DFT results

r2SCAN+rVV10 predicts that CsBS2 (Immm, no. 71) has a unit cell volume (16 atoms) of 473.6 Å³.
r2SCAN+rVV10 predicts that alpha-PdCl2 (Pnnm, no. 58) has a unit cell volume of 134.6 Å³, a number of formula units Z of 2 and a volume per atom of 22.44 Å³.
r2SCAN+D3(BJ)-ATM gives Zn2CdTe3 (zinc cadmium telluride) (Cmc21, no. 36) a unit cell volume (Z = 4) of 724.8 Å³.
r2SCAN+rVV10 predicts that Rb3YCl6 (rubidium yttrium chloride) (P21/c, no. 14) has a unit cell volume (Z = 2) of 661.0 Å³.